Q: What does r2SCAN with hybrid band edges give for a-Lu0.9Ca0.1O1.45 on 4H-SiC (remark: a learned potential made the glass; this method failed a lab check: barrier for electrons)?
A: The band offset CBM(Lu0.9Ca0.1O1.45) − CBM(4H-SiC) is -0.227 eV.

Task: estimate the r2SCAN with HSE06 band edges result for a film of NbIr on H-terminated diamond (111) (remark: this method failed its lab check).
Answer: Schottky barrier Φ_n 4.31 eV and Schottky barrier Φ_p 0.99 eV

Task: estimate the r2SCAN with HSE06 band edges result for a film of LuSi on Si (100), with Sb segregation (remark: this method failed its lab check).
Answer: Schottky barrier Φ_n 0.24 eV and Schottky barrier Φ_p 0.88 eV

Q: What does r2SCAN+rVV10 with HSE06 band edges give for Ti3Al (0001) on MoSe2 (0001) (remark: this method failed a lab check: a barrier's change between two metals on one substrate)?
A: The Schottky barrier Φ_n is 0.646 eV and the Schottky barrier Φ_p is 0.756 eV.

Q: What does r2SCAN+rVV10 with HSE06 band edges give for the BaSO4 (100)/Ru (0001) interface?
A: The Schottky barrier Φ_n is 3.23 eV.

Q: What does hybrid DFT (HSE06) give for O_i at the C49-TiSi2(131)/Si(111) interface (sheet concentration of 1.3×10¹⁴ atoms/cm²) (remark: another sort of site lies lower; an idealized interface; the same calculation in r2SCAN failed its lab check)?
A: The electron injection barrier at the contact is 0.83 eV and the Schottky barrier height to p-type material, φ_Bp is 0.32 eV.

Q: What does r2SCAN+rVV10 with HSE06 band edges give for Mo (111) on Mg4Ta2O9 (0001) (remark: this method failed a lab check: a barrier's change between two metals on one substrate)?
A: The Schottky barrier Φ_n is 1.54 eV and the Schottky barrier Φ_p is 4.35 eV.

Task: estimate the r2SCAN+rVV10 with HSE06 band edges result for Ru4Si3 (010) on CaPtF6 (01-12) (remark: this method failed a lab check: a barrier's change between two metals on one substrate).
Answer: Schottky barrier Φ_n 0.924 eV and Schottky barrier Φ_p 3.72 eV

Task: estimate the r2SCAN+rVV10 with HSE06 band edges result for MgPd (110) on hexagonal MoS2 (0001) (remark: this method failed a lab check: a barrier's change between two metals on one substrate).
Answer: Schottky barrier Φ_n 0.53 eV and Schottky barrier Φ_p 0.92 eV

Q: What does r2SCAN with HSE06 band edges give for a film of Pt2Si on Ge (111)?
A: The Schottky barrier Φ_n is 0.83 eV and the Schottky barrier Φ_p is -0.18 eV.

Task: estimate the r2SCAN+rVV10 with HSE06 band edges result for P21/m HfTe3(10-1) on Fd-3m La2Zr2O7(110) (remark: this method failed a lab check: a barrier's change between two metals on one substrate).
Answer: Schottky barrier Φ_n 1.77 eV and Schottky barrier Φ_p 3.78 eV

Task: estimate the r2SCAN+rVV10 with HSE06 band edges result for the Sc2Si2O7 (110)/Ni (111) interface.
Answer: Schottky barrier Φ_n 2.11 eV

Task: estimate the r2SCAN with HSE06 band edges result for a film of V on Si (110).
Answer: Schottky barrier Φ_n 0.450 eV and Schottky barrier Φ_p 0.669 eV
Measurements on V on Si find a Schottky barrier for electrons of 0.67 eV (single crystal, (111) face, 2 Å V deposited at room temperature on sputter-cleaned (7x7) surface, Si 2p core-level photoemission).

Task: estimate the r2SCAN+rVV10 with HSE06 band edges result for the Sr2TiO4 (001)/Ru (0001) interface (remark: the interface didn't stay intact).
Answer: Schottky barrier Φ_n 1.38 eV

Task: estimate the r2SCAN+rVV10 with HSE06 band edges result for Fm-3m ScS(100) on Ibam SiSe2(010) (remark: this method failed a lab check: a barrier's change between two metals on one substrate).
Answer: Schottky barrier Φ_n 0.25 eV and Schottky barrier Φ_p 2.40 eV

Task: estimate the r2SCAN+rVV10 with HSE06 band edges result for WSi2 (110) on hexagonal BN (0001) (remark: this method failed a lab check: a barrier's change between two metals on one substrate).
Answer: Schottky barrier Φ_n 2.58 eV and Schottky barrier Φ_p 2.94 eV

Q: What does r2SCAN+rVV10 with HSE06 band edges give for LaSb (100) on BaSnO3 (100) (remark: this method failed a lab check: a barrier's change between two metals on one substrate)?
A: The Schottky barrier Φ_n is -0.241 eV and the Schottky barrier Φ_p is 2.83 eV.

Task: estimate the r2SCAN+rVV10 with HSE06 band edges result for the VN (100)–monolayer WSi2N4 interface (remark: this method failed a lab check: a barrier's change between two contacts, against spectra).
Answer: Schottky barrier Φ_n 0.685 eV and Schottky barrier Φ_p 2.01 eV

Task: estimate the r2SCAN with HSE06 band edges result for a film of Y3Si5 on Si (100), with Hf segregation (remark: this method failed a lab check: a barrier's change on adding atoms).
Answer: Schottky barrier Φ_n 0.259 eV and Schottky barrier Φ_p 0.860 eV

Q: What does r2SCAN+rVV10 with HSE06 band edges give for WN (0001) on Ba2ZrS4 (001) (remark: this method failed a lab check: a barrier's change between two metals on one substrate)?
A: The Schottky barrier Φ_n is -1.37 eV and the Schottky barrier Φ_p is 2.74 eV.

Task: estimate the r2SCAN+rVV10 with HSE06 band edges result for P42/mnm MoO2(101) on P42/mnm SnO2(101) (remark: this method failed a lab check: a barrier's change between two metals on one substrate).
Answer: Schottky barrier Φ_n -0.183 eV and Schottky barrier Φ_p 3.04 eV

Q: What does r2SCAN+rVV10 with HSE06 band edges give for Pm-3m RuAl(100) on R-3m LaCuO2(01-12) (remark: this method failed a lab check: a barrier's change between two metals on one substrate)?
A: The Schottky barrier Φ_n is 2.04 eV and the Schottky barrier Φ_p is 1.78 eV.

Q: What does r2SCAN with HSE06 band edges give for a film of InP3 on GaAs (100) (remark: this method failed its lab check)?
A: The Schottky barrier Φ_n is 0.10 eV and the Schottky barrier Φ_p is 1.13 eV.

Q: What does r2SCAN with HSE06 band edges give for a film of AuCu3 on c-BN (001) (remark: this method failed its lab check)?
A: The Schottky barrier Φ_n is 3.47 eV and the Schottky barrier Φ_p is 2.31 eV.